DFT results

Within DFT (PBE), Pb7Te2Cl10 (Pm) is found to have a cell volume V of 605.9 Å³, a number of atoms in the cell of 19 and a volume per atom of 31.89 Å³.
TlWSbO$_{6}$ (Ima2, no. 46) was studied in r2SCAN meta-GGA, where its unit cell volume (Z = 4) equals 547.9 Å³.
Within r²SCAN+rVV10, germanium telluride (GeTe) (P6$_{3}$mc, no. 186) is found to have a cell volume of 149.3 Å³ and a number of formula units Z of 2.
BaPdAuGa$_{2}$ (P4/nmm, no. 129) was studied in r2SCAN meta-GGA, where its volume of the conventional unit cell equals 220.5 Å³ and its number of formula units Z equals 2.
Within SevenNet-l3i5 (machine-learned potential), Rb$_{2}$PdAgF$_{6}$ (Fm$\bar{3}$m, no. 225) is found to have a cell volume V (40 atoms) of 689.5 Å³.
Within DFT-LDA, TiGaB (P$\bar{6}$m2, no. 187) is found to have a volume of the unit cell (3 atoms) of 34.97 Å³.
UMn$_{4}$P$_{2}$ (P4$_{2}$/mnm, no. 136) was studied in r2SCAN meta-GGA, where its unit cell volume (14 atoms) equals 210.7 Å³.
Within r2SCAN meta-GGA, Zr$_{5}$Ni$_{2}$ (P6$_{3}$/mmc, no. 194) is found to have a cell volume (Z = 4) of 543.2 Å³ and a volume per atom of 19.40 Å³.
Within PET-OMAD-S (machine-learned potential), KAg$_{3}$Se$_{2}$ (C2/m, no. 12) is found to have a unit cell volume of 553.5 Å³ and a number of atoms in the cell of 24.
Within MACE-MPA-0 (machine-learned potential), MnNiTe$_{2}$ (P$\bar{3}$m1, no. 164) is found to have a unit-cell volume of 83.21 Å³, a number of formula units Z of 1 and a volume per atom of 20.80 Å³.
Within HSE06 hybrid DFT, CoNiAl$_{2}$ (Pmc2$_{1}$, no. 26) (remark: doubtful: it relaxed to a cell whose proportions differ from the given one's by over 8%) is found to have a unit cell volume of 93.81 Å³, a number of atoms in the cell of 8 and a volume per atom of 11.73 Å³.
Within EAM (force field), Ti$_{4}$CoAl$_{7}$ (Imm2, no. 44) is found to have a cell volume of 396.7 Å³, a number of formula units Z of 2 and a volume per atom of 16.53 Å³.